Computed values

r²SCAN+rVV10 run on SnSb₄Se₇ (P3̄m1) finished: mean Bader basin volume V_Bader of Sn = 22.6 Å³, mean Bader basin volume V_Bader of Sb = 22.7 Å³, mean Bader basin volume V_Bader of Se = 30.3 Å³
r²SCAN run on Sr₂CaPN (P4/mmm) finished: mean Bader basin volume V_Bader of Sr = 19.6 Å³, mean Bader basin volume V_Bader of Ca = 15.2 Å³, mean Bader basin volume V_Bader of P = 47.0 Å³, mean Bader basin volume V_Bader of N = 19.3 Å³
r²SCAN run on V₂CrGe₆ (C222) finished: mean Bader basin volume V_Bader of V = 10.7 Å³, mean Bader basin volume V_Bader of Cr = 11.3 Å³, mean Bader basin volume V_Bader of Ge = 16.3 Å³
r²SCAN+rVV10 run on C₈H₅BrO₃ (P2₁/c) finished: mean Bader basin volume V_Bader of C = 8.9 Å³, mean Bader basin volume V_Bader of H = 5.0 Å³, mean Bader basin volume V_Bader of O = 16.8 Å³, mean Bader basin volume V_Bader of Br = 33.7 Å³
r²SCAN run on ZrFe4Al8 (I4/mmm) finished: mean Bader basin volume V_Bader of Zr = 15.3 Å³, mean Bader basin volume V_Bader of Fe = 21.3 Å³, mean Bader basin volume V_Bader of Al = 10.4 Å³
r²SCAN run on PtIrO4 (Cmmm) finished: mean Bader basin volume V_Bader of Pt = 12.4 Å³, mean Bader basin volume V_Bader of Ir = 12.1 Å³, mean Bader basin volume V_Bader of O = 10.1 Å³
r²SCAN run on SrBi₂SnO₆ (R3) finished: mean Bader basin volume V_Bader of Sr = 16.5 Å³, mean Bader basin volume V_Bader of Bi = 19.9 Å³, mean Bader basin volume V_Bader of Sn = 10.8 Å³, mean Bader basin volume V_Bader of O = 14.9 Å³
r²SCAN run on Cu₂MgSiSeS₃ (Cm) finished: mean Bader basin volume V_Bader of Cu = 14.2 Å³, mean Bader basin volume V_Bader of Mg = 6.6 Å³, mean Bader basin volume V_Bader of Si = 6.7 Å³, mean Bader basin volume V_Bader of Se = 31.1 Å³, mean Bader basin volume V_Bader of S = 27.4 Å³
r²SCAN run on ScTaAl (P4/nmm) finished: mean Bader basin volume V_Bader of Sc = 13.0 Å³, mean Bader basin volume V_Bader of Ta = 21.6 Å³, mean Bader basin volume V_Bader of Al = 25.9 Å³
r²SCAN run on YPdAgSi₂ (I4̄m2) finished: mean Bader basin volume V_Bader of Y = 15.5 Å³, mean Bader basin volume V_Bader of Pd = 19.5 Å³, mean Bader basin volume V_Bader of Ag = 18.2 Å³, mean Bader basin volume V_Bader of Si = 17.3 Å³
r²SCAN+rVV10 run on Ca₃As₂ (R3̄c) finished: mean Bader basin volume V_Bader of Ca = 16.5 Å³, mean Bader basin volume V_Bader of As = 52.1 Å³
r²SCAN run on Ca₂Ti₂O₅Se₂ (C2/m) finished: mean Bader basin volume V_Bader of Ca = 11.8 Å³, mean Bader basin volume V_Bader of Ti = 7.7 Å³, mean Bader basin volume V_Bader of O = 15.3 Å³, mean Bader basin volume V_Bader of Se = 29.4 Å³
r²SCAN run on Sr₅Cu₂O₈ (I4/mmm) finished: mean Bader basin volume V_Bader of Sr = 15.9 Å³, mean Bader basin volume V_Bader of Cu = 10.7 Å³, mean Bader basin volume V_Bader of O = 13.9 Å³
r²SCAN+rVV10 run on AgInAl₄Se₈ (C2) finished: mean Bader basin volume V_Bader of Ag = 22.7 Å³, mean Bader basin volume V_Bader of In = 20.6 Å³, mean Bader basin volume V_Bader of Al = 6.4 Å³, mean Bader basin volume V_Bader of Se = 35.6 Å³
r²SCAN+rVV10 run on KLiThTe3 (Cmcm) finished: mean Bader basin volume V_Bader of K = 23.0 Å³, mean Bader basin volume V_Bader of Li = 3.8 Å³, mean Bader basin volume V_Bader of Th = 24.0 Å³, mean Bader basin volume V_Bader of Te = 51.0 Å³
r²SCAN run on Y₃Sc₂Zn₃ (Immm) finished: mean Bader basin volume V_Bader of Y = 18.4 Å³, mean Bader basin volume V_Bader of Sc = 18.3 Å³, mean Bader basin volume V_Bader of Zn = 29.5 Å³
r²SCAN run on Sc₈NSe₃S₃ (R3̄m) finished: mean Bader basin volume V_Bader of Sc = 12.5 Å³, mean Bader basin volume V_Bader of N = 16.2 Å³, mean Bader basin volume V_Bader of Se = 30.3 Å³, mean Bader basin volume V_Bader of S = 26.7 Å³
r²SCAN run on Ca₃Rh₄Al₁₂ (P6₃/mmc) finished: mean Bader basin volume V_Bader of Ca = 13.4 Å³, mean Bader basin volume V_Bader of Rh = 35.7 Å³, mean Bader basin volume V_Bader of Al = 11.4 Å³
r²SCAN+U run on CsAcCoO₄ (P2₁/m) finished: mean Bader basin volume V_Bader of Cs = 37.3 Å³, mean Bader basin volume V_Bader of Co = 9.0 Å³, mean Bader basin volume V_Bader of Ac = 22.3 Å³, mean Bader basin volume V_Bader of O = 17.5 Å³
r²SCAN run on La2Ni3RuGa4 (P-4m2) finished: mean Bader basin volume V_Bader of La = 21.0 Å³, mean Bader basin volume V_Bader of Ni = 16.4 Å³, mean Bader basin volume V_Bader of Ru = 19.9 Å³, mean Bader basin volume V_Bader of Ga = 16.4 Å³
r²SCAN+rVV10 run on La₂Cu₂I (P6̄m2) finished: mean Bader basin volume V_Bader of La = 25.7 Å³, mean Bader basin volume V_Bader of Cu = 20.1 Å³, mean Bader basin volume V_Bader of I = 43.8 Å³
r²SCAN run on Ba2RhF8 (C2/m) finished: mean Bader basin volume V_Bader of Ba = 24.5 Å³, mean Bader basin volume V_Bader of Rh = 10.6 Å³, mean Bader basin volume V_Bader of F = 16.2 Å³
r²SCAN run on NiCrTe₃ (R3̄) finished: mean Bader basin volume V_Bader of Ni = 12.8 Å³, mean Bader basin volume V_Bader of Cr = 12.5 Å³, mean Bader basin volume V_Bader of Te = 31.2 Å³
r²SCAN+rVV10 run on Cs₄AgBr₂Cl (P2/m) finished: mean Bader basin volume V_Bader of Cs = 41.7 Å³, mean Bader basin volume V_Bader of Ag = 52.8 Å³, mean Bader basin volume V_Bader of Br = 48.8 Å³, mean Bader basin volume V_Bader of Cl = 42.1 Å³
r²SCAN run on CaCu2AlSi (Imm2) finished: mean Bader basin volume V_Bader of Ca = 13.3 Å³, mean Bader basin volume V_Bader of Cu = 18.6 Å³, mean Bader basin volume V_Bader of Al = 9.8 Å³, mean Bader basin volume V_Bader of Si = 24.3 Å³
r²SCAN run on LaInF₆ (Fm3̄m) finished: mean Bader basin volume V_Bader of La = 19.7 Å³, mean Bader basin volume V_Bader of In = 11.2 Å³, mean Bader basin volume V_Bader of F = 17.9 Å³
r²SCAN run on CaPd5B2 (Immm) finished: mean Bader basin volume V_Bader of Ca = 12.6 Å³, mean Bader basin volume V_Bader of Pd = 17.2 Å³, mean Bader basin volume V_Bader of B = 8.2 Å³
r²SCAN run on MoNi₄Ru (C2/m) finished: mean Bader basin volume V_Bader of Mo = 12.8 Å³, mean Bader basin volume V_Bader of Ni = 10.9 Å³, mean Bader basin volume V_Bader of Ru = 14.3 Å³
r²SCAN run on Ca₂Al₃Ge (Pmm2) finished: mean Bader basin volume V_Bader of Ca = 15.4 Å³, mean Bader basin volume V_Bader of Al = 21.3 Å³, mean Bader basin volume V_Bader of Ge = 39.5 Å³
r²SCAN run on Sr2Cu (C2/m) finished: mean Bader basin volume V_Bader of Sr = 34.8 Å³, mean Bader basin volume V_Bader of Cu = 43.5 Å³
r²SCAN run on NbV₂In (P4/mmm) finished: mean Bader basin volume V_Bader of Nb = 18.2 Å³, mean Bader basin volume V_Bader of V = 14.0 Å³, mean Bader basin volume V_Bader of In = 22.6 Å³
r²SCAN run on HfZr₂Ru₅Si₂ (P4/mbm) finished: mean Bader basin volume V_Bader of Hf = 12.8 Å³, mean Bader basin volume V_Bader of Zr = 13.4 Å³, mean Bader basin volume V_Bader of Ru = 19.5 Å³, mean Bader basin volume V_Bader of Si = 9.9 Å³